Calculations on MgPd3Al2 [#123] with DFT-r2SCAN yield a conventional cell volume (6 atoms) of 88.80 Å³.
With DFT-PBE, we obtain for diamond cubic Si a conventional cell volume (8 atoms) of 163.5 Å³.
Calculations on Mo2BC [#63] with r2SCAN+rVV10 yield a conventional cell volume of 164.5 Å³ and a number of atoms in the cell of 16.
Calculations on Hf2GeSi3N8 [Cm] with PET-OMat-S (machine-learned potential) yield a conventional cell volume of 301.5 Å³ and a number of formula units Z of 2.
With rev-vdW-DF2, we obtain for GeCH3F3 [#160] a conventional cell volume (hexagonal axes, Z = 3) of 311.3 Å³.
Calculations on ZrNF [F-43m] with PET-MAD-S 1.6 (machine-learned potential) yield a conventional cell volume (Z = 4) of 138.4 Å³.
Calculations on TeO3 [#155] with DFT-PBE yield a conventional cell volume (hexagonal axes) of 324.0 Å³ and a number of atoms in the cell of 24.
With rev-vdW-DF2, we obtain for CdHg2Te3 [C2] a conventional cell volume (Z = 2) of 385.0 Å³.
Calculations on GeSiO4 [#7] with DFT-PBEsol yield a conventional cell volume of 186.5 Å³ and a number of formula units Z of 2.
Calculations on Ga(CO3)F [#87] with r2SCAN+rVV10 yield a conventional cell volume of 616.3 Å³ and a number of atoms in the cell of 48.
With DFT (LDA), we obtain for Co4Ni2AlIn5 [#139] a conventional cell volume of 329.4 Å³, a number of atoms in the cell of 24 and a volume per atom of 13.73 Å³.
With DFT-r2SCAN, we obtain for YBi3(AsO4)4 [#1] a conventional cell volume (24 atoms) of 316.6 Å³.
With DFT-PBEsol, we obtain for Mg3Hf2TaN6 [#12] a conventional cell volume of 259.1 Å³ and a number of formula units Z of 2.
With PBE0, we obtain for 211 MAX phase Ta2AlC a conventional cell volume (Z = 2) of 113.8 Å³.
Calculations on K2NiF4-type Ba2ZrO4 with SevenNet-l3i5 (machine-learned potential) yield a conventional cell volume (Z = 2) of 245.7 Å³.
Calculations on Li2B3O4F3 [#19] with DFT-r2SCAN yield a conventional cell volume (Z = 4) of 520.8 Å³.
Calculations on LiCuGa2O4 [Pc] with r2SCANh yield a conventional cell volume (Z = 2) of 178.9 Å³.
With DFT-r2SCAN, we obtain for ThCr2Si2-type SrPd2Sb2 [I4/mmm] a conventional cell volume of 237.9 Å³ and a number of atoms in the cell of 10.
Calculations on Y3AgN [#74] with DFT-r2SCAN yield a conventional cell volume of 433.2 Å³ and a number of formula units Z of 4.
With DFT-PBEsol, we obtain for HfCoP [#189] a conventional cell volume (9 atoms) of 119.6 Å³.
With DFT-r2SCAN, we obtain for Sn2MnO4 [#135] (remark: not the ground state) a conventional cell volume of 406.7 Å³, a number of atoms in the cell of 28 and a volume per atom of 14.52 Å³.
With DFT-r2SCAN, we obtain for W4MoN5 [#187] a conventional cell volume (10 atoms) of 101.8 Å³.
With r2SCAN+U, we obtain for SrV2O5 [Pmmn] a conventional cell volume (16 atoms) of 213.4 Å³.
With DFT-PBEsol, we obtain for InAl3Sb4 [#25] a conventional cell volume of 246.8 Å³, a number of formula units Z of 1 and a volume per atom of 30.85 Å³.
With PBE+U, we obtain for NiMnAc2O6 [#148] a conventional cell volume (hexagonal axes) of 377.1 Å³ and a number of formula units Z of 3.
With DFT-r2SCAN, we obtain for ScZr2C2 [#71] a conventional cell volume of 156.9 Å³ and a number of atoms in the cell of 10.
With DFT-r2SCAN, we obtain for W2CrB2 [#127] a conventional cell volume of 105.5 Å³ and a number of formula units Z of 2.
Calculations on Ge5C [#119] with DFT-PBEsol yield a conventional cell volume of 227.0 Å³, a number of atoms in the cell of 12 and a volume per atom of 18.92 Å³.
Calculations on Ba4Mo3O10 [I4/mmm] with r2SCAN+U yield a conventional cell volume of 496.7 Å³ and a number of atoms in the cell of 34.
Calculations on CsCuCl2 [Amm2] with r2SCAN+rVV10 yield a conventional cell volume (16 atoms) of 454.1 Å³.
Calculations on CaNiRuGe2 [I-4m2] with DFT-r2SCAN yield a conventional cell volume (10 atoms) of 171.2 Å³.
Calculations on Ra2TiTcO6 [#38] with r2SCAN+U yield a conventional cell volume of 545.2 Å³ and a number of formula units Z of 4.